First-principles data

Rh2RuIrSe8 (P2/m) was studied in r²SCAN, where its mean Rh Bader volume equals 15.9 Å³, its mean Ru Bader volume equals 15.6 Å³, its mean Ir Bader volume equals 17.8 Å³ and its mean Se Bader volume equals 20.6 Å³. Pt4Se3S5 (P3m1) was studied in r2SCAN+rVV10 (remark: doubtful: it includes the strain energy of another functional's geometry), where its ΔH_f equals -0.48 eV/atom. BaPaTaO6 (No. 163) was studied in r²SCAN, where its computed minimum direct energy gap equals 3.88 eV and its computed E_g^SOC equals 3.54 eV. Within r²SCAN, La2MnPd4As3 (No. 115) is found to have a mean La Bader volume of 21.7 Å³, a mean Mn Bader volume of 13.8 Å³, a mean Pd Bader volume of 19.6 Å³ and a mean As Bader volume of 20.1 Å³. Zn2SiTe4 (No. 121) (absolute temperature 600 K) was studied in r2SCAN+rVV10, where its single-grain lattice thermal conductivity κ_l (a axis, 100 nm grain) equals 1.4 W/(m·K), its grain-interior phonon thermal conductivity parallel to b at 100 nm grain size equals 1.4 W/(m·K) and its κ_L along c in a single 100 nm grain equals 2.1 W/(m·K). Within MACE-MPA-0 (machine-learned potential), MnNiSi (No. 194) (at 3 gigapascals) is found to have a cell volume per atom of 11.3 Å3/atom. As-site S (S_As) in cadmium diarsenide (CdAs2) (No. 98) (Δμ at the growth limit of lowest defect ΔH_f) was studied in r2SCAN+rVV10 with HSE06 band edges (remark: further charges may be stable), where its formation energy with the Fermi level at midgap equals 1.00 eV. Within HSE06, Sr2LiAgP2 (Pmm2) is found to have a computed band gap of 0.54 eV. Within r2SCAN with HSE06 band edges, a Li interstitial (Li_i) in Nb2O2(Se2O5)(SeO3)2 (No. 7) (Δμ at the growth limit of lowest defect ΔH_f) (remark: further charges may be stable) is found to have a defect formation energy at the valence band maximum (q = +1) of -1.57 eV. Within r²SCAN, Zn3Al9S16 (No. 160) is found to have an ε″ (interband, 3 eV) of 0.30 and an ε″ (interband, 5 eV) of 3.3. Within r²SCAN, Rh2GaB (No. 164) is found to have a cell volume per atom of 12.6 Å3/atom. Within SevenNet-l3i5 (machine-learned potential), MgCd2S2Te (P3m1) (+4.5% biaxial strain in the (0001) plane) is found to have a lowest optical phonon frequency at Γ (imaginary shown as negative) of 36.50 cm⁻¹. Within PBEsol, Sn substituting for Ta in Ti2Ta2C3 (P-1) (1 in 8) is found to have a density of states within about 0.4 eV of the Fermi energy of 0.341 states/eV per atom. Tl2CaTe2 (R-3m) (temperature: 600, bands: hse06, carriers: holes, doping: 19) was studied in AMSET without the carriers' screening of phonons (r2SCAN's bands fitted to HSE06's, with spin-orbit coupling), where its AMSET thermopower at 600 K for 10¹⁹ cm⁻³ hole doping equals 218 μV K⁻¹, its AMSET power factor S²σ at optimal hole doping at 600 K equals 3.5 μW/(cm K²), its maximum p-type power factor along the best axis at 600 K from AMSET equals 3.7 μW/(cm K²), its thermoelectric power factor (PF) anisotropy ratio, best/worst axis, with hole doping optimized for the best axis (AMSET, T = 600 K) equals 1.2 and its p-type zT_max at 600 K for an assumed κ_lat equals 0.17. Within r²SCAN, Rb6U2Mo4O21 (P-1) is found to have an energy above the hull (EAH) of 0.0 meV per atom, an E_coh of 5.49 eV/atom, a D_calc of 4.76 g/cc and a formation energy with SOC of -2.536 eV/atom. CoFe3V2(PO4)6 (P1) was studied in r2SCAN+U, where its energy above the hull (EAH) equals 69 meV per atom and its D_calc equals 3.51 g/cc. Within r2SCAN+U+rVV10, Na2InVCl6 (No. 1) is found to have a V_zz at the In nucleus of 1.74 ×10²¹ V/m², an EFG asymmetry (In) of 0.13, a magnitude of C_Q(In) of 32.5 MHz, a highest NQR transition frequency for In of 5.41 MHz, a V_zz at the V nucleus of 6.96 ×10²¹ V/m² and an EFG asymmetry (V) of 0.39. Heusler Pd2TiAl was studied in r²SCAN, where its R at λ = 450 nm equals 40 %, its R at λ = 550 nm equals 46 %, its R at λ = 633 nm equals 46 % and its R at λ = 650 nm equals 47 %. Within r2SCAN+rVV10, KTlGeSe2S (No. 12) is found to have an energy above the hull (EAH) of 0.0 meV per atom, an E_coh of 3.40 eV/atom, a D_calc of 4.84 g/cc and a formation energy with SOC of -0.737 eV/atom. Within r²SCAN, Mg2AgO6I (R3) (R3 order with 100% unlike pairs) is found to have a cell volume per atom of 11.7 Å3/atom. CaLaIrGe2 (No. 12) was studied in r²SCAN, where its V_zz at the Ca nucleus equals -1.17 ×10²¹ V/m², its EFG asymmetry (Ca) equals 0.42, its magnitude of C_Q(Ca) equals 1.15 MHz, its highest NQR transition frequency for Ca equals 0.243 MHz, its V_zz at the La nucleus equals -9.11 ×10²¹ V/m² and its EFG asymmetry (La) equals 0.45. Within r2SCAN+rVV10, příbramite (CuSbSe2) (Pnma) is found to have a B/G ratio of 1.99, a longitudinal sound velocity of 3.68 km/s, a transverse sound velocity of 2.02 km/s, a Debye sound velocity v_D of 2.25 km/s, a θ_Debye of 234 K and a minimum lattice thermal conductivity κ_min of 0.52 W/(m·K). In the lab, LiTlHPO3 (C2) shows a density of 4.91 g/cm³ (monoclinic, single crystal). LiTlHPO3 (No. 5) was studied in r2SCAN+rVV10, where its energy above the hull (EAH) equals 1 meV per atom, its E_coh equals 4.44 eV/atom, its D_calc equals 5.12 g/cc and its formation energy with SOC equals -1.782 eV/atom. Within LDA, Ta2Co (I4/mcm) is found to have a ΔH_f of -0.29 eV/atom. The (110) surface of AuSi2AsP2 (Cmc21) was studied in r²SCAN, where its surface ionization potential (IP) equals 5.44 eV. Sr3SbBO3 (P63/mmc) was studied in r²SCAN, where its computed band gap equals 2.59 eV. O-site N (N_O) in InGaO3 II (2b position, fractional coordinates 0, 0, 0.25) was studied in HSE06, where its 0–0 transition energy for hole capture starting from charge state -1 equals 2.73 eV, its Franck–Condon shift for hole capture at charge -1 equals 1.46 eV, its mean phonon energy ħω for hole capture at q = -1 equals 46 meV, its Huang–Rhys factor (lower bound) for hole capture in the -1 charge state equals 31.8, its classical barrier for nonradiative hole capture in charge state -1 equals 0.27 eV and its emission peak energy for radiative hole capture in charge state -1 equals 1.27 eV. Within HSE06, Mg2Hg5S7 (No. 160) (under +3% shear between [0001] and [1-100]) is found to have a lowest optical phonon frequency at Γ (imaginary shown as negative) of 17.13 cm⁻¹. LuPt2Be (No. 63) was studied in r²SCAN, where its computed E_g^SOC equals 0.00 eV. Within r2SCAN+SOC, negative charge carriers (e⁻) in ErAgSi (No. 189) (remark: The undoped crystal's own electrons and holes change the coefficient by 10 μV/K or more up to 10²⁰ per cm³ at 300 K, up to 10²¹ at 600 K and up to 10²¹ at 900 K, and the second set's often at heavier doping and lower temperature too. Those values hang on the overlap, and on giving electrons and holes the same relaxation time. r2SCAN can close a real gap. In the DFT code and without spin-orbit coupling, HSE06 gives these bands no gap) is found to have a maximum power factor per unit relaxation time (PF/τ) at room temperature of 1.7 ×10¹⁰ W/(m K² s), a maximum power factor per unit relaxation time (PF/τ) at 600 K of 4.6 ×10¹⁰ W/(m K² s) and a maximum power factor per unit relaxation time (PF/τ) at 900 K of 7.3 ×10¹⁰ W/(m K² s). Within r2SCAN+SOC, mobile holes (h⁺) in niobium dioxide (NbO2) (No. 13) (remark: The undoped crystal's own electrons and holes change the coefficient by 10 μV/K or more up to 10²¹ per cm³ at 300 K, up to 10²¹ at 600 K and up to 10²¹ at 900 K, and the second set's often at heavier doping and lower temperature too. Those values, of which some even have their sign reversed, hang on the overlap, and on giving electrons and holes the same relaxation time. r2SCAN can close a real gap) is found to have a S (600 K, doping 1e+18 cm⁻³) of 1 μV K⁻¹, a S (600 K, doping 1e+19 cm⁻³) of 2 μV K⁻¹, a S (600 K, doping 1e+20 cm⁻³) of 3 μV K⁻¹ and a S (600 K, doping 1e+21 cm⁻³) of 15 μV K⁻¹. Pb3Ga2I8 (C2/m) was studied in r2SCAN+rVV10, where its V_zz at the Ga nucleus equals 1.73 ×10²¹ V/m², its EFG asymmetry (Ga) equals 0.80, its magnitude of C_Q(Ga) equals 7.14 MHz and its highest NQR transition frequency for Ga equals 3.93 MHz.